First-principles data

With r2SCAN + spin-orbit coupling, we obtain for electrons in Ti3O3N2 [Cm] a highest power factor normalised by the relaxation time at 300 K of 9.0 ×10¹⁰ W/(m K² s), a highest power factor normalised by the relaxation time at 600 K of 20 ×10¹⁰ W/(m K² s) and a highest power factor normalised by the relaxation time at 900 K of 27 ×10¹⁰ W/(m K² s).